Simulation summary

monoclinic Ba₂Bi₂CaCuF₁₄ [C2/c, no. 15] by DFT-HSE06 -> calculated least direct gap 4.61 eV, calculated band gap with spin-orbit coupling 4.60 eV
trigonal AcFeO₆Po [P3̄1c, no. 163] by DFT-HSE06 -> calculated least direct gap 2.68 eV, calculated band gap with spin-orbit coupling 2.60 eV
rhombohedral perovskite GaLaO₃ by DFT-r2SCAN -> calculated least direct gap 4.59 eV; vs measured: GaLaO3 (orthorhombic perovskite, Pnma): band gap 4.4 eV
orthorhombic O₉V₄ [Cmmm, no. 65] by r2SCAN+U -> calculated least direct gap 0.60 eV